Simulation summary

1. Ag2ZnIn2S5 in C2221: r²SCAN+rVV10 total magnetic moment per formula unit 0.00 μB
2. hexagonal WSe2 in P-6m2, #187: r²SCAN+rVV10 net moment per formula unit 0.00 μB
3. trigonal Al3GaO6 in P-3m1, #164: r2SCAN net moment m per formula unit 0.00 μ_B
4. monoclinic Cu10Pt2PdCo in Pm, #6: r2SCAN (remark: another spin order may be lower) net magnetic moment 1.98 μB/formula unit